Calculated properties

DFT (PBEsol) gives hcp Mg (space group P6_3/mmc, #194) a lowest optical phonon at the zone centre (negative if imaginary) of 128.7 cm⁻¹, a mean linear thermal expansion coefficient at 300 K of 22.93 10⁻⁶/K, a thermal expansion coefficient across the c axis at 300 K of 21.91 10⁻⁶/K, a thermal expansion coefficient along the c axis at 300 K of 24.96 10⁻⁶/K, a mean Grüneisen parameter at 300 K of 1.490 and a heat capacity at constant pressure at 300 K of 24.48 J/(mol K). Measurements on it find a linear thermal expansion coefficient of 25.2 10⁻⁶/K (293 K, 99.8% Mg), a linear thermal expansion coefficient of 27.1 10⁻⁶/K (in the basal plane, 293 K), a linear thermal expansion coefficient of 26 10⁻⁶/K (along c, 293 K), a Grüneisen parameter of 1.5 and a heat capacity of 25 J/(mol K) (hcp, 293 to 373 K). PET-OMAD-S (machine-learned potential) gives intermetallic AgAl (space group P-3m1, #164) a lowest optical phonon at the zone centre (negative if imaginary) of 49.50 cm⁻¹, a mean linear thermal expansion coefficient at 300 K of 23.56 10⁻⁶/K, a thermal expansion coefficient across the c axis at 300 K of 38.90 10⁻⁶/K, a thermal expansion coefficient along the c axis at 300 K of -7.132 10⁻⁶/K, a mean Grüneisen parameter at 300 K of 2.907 and a heat capacity at constant pressure at 300 K of 50.04 J/(mol K). DFT (PBEsol) gives MgZnTe2 (magnesium zinc telluride) (space group P-4m2, #115) a lowest optical phonon at the zone centre (negative if imaginary) of 49.43 cm⁻¹, a mean linear thermal expansion coefficient at 300 K of 5.719 10⁻⁶/K, a mean Grüneisen parameter at 300 K of 0.575, a heat capacity at constant pressure at 300 K of 95.20 J/(mol K) and an entropy at 298.15 K of 160.56 J/(mol K). DFT (PBEsol) predicts that strontiofluorite (F2Sr) (at 3 GPa) has a lowest optical phonon at the zone centre (negative if imaginary) of 234.6 cm⁻¹, a mean linear thermal expansion coefficient at 300 K of 14.65 10⁻⁶/K, a mean Grüneisen parameter at 300 K of 1.573, a heat capacity at constant pressure at 300 K of 68.58 J/(mol K) and an entropy at 298.15 K of 78.42 J/(mol K). In the lab, F2Sr (Fm-3m) at ambient pressure shows a linear thermal expansion coefficient of 18.4 10⁻⁶/K (293 K), a heat capacity of 69.9 J/(mol K) (polycrystal, cast) and a standard entropy of 82.1 J/(mol K) (298 K). In the lab, F2Sr (fluorite, Fm-3m) at ambient pressure shows a Grüneisen parameter of 1.604 (300 K).